Simulation summary

Task: estimate the r2SCAN+rVV10 result for the cubic CaO(100)/tetragonal Y2Ge2O7(001) interface.
Answer: minimum interfacial distance 2.21 Å

Task: estimate the r2SCAN+rVV10 result for the orthorhombic Mo2C(010)/orthorhombic FeSe2(010) interface.
Answer: minimum interfacial distance 2.21 Å and interfacial dipole shift -0.35 eV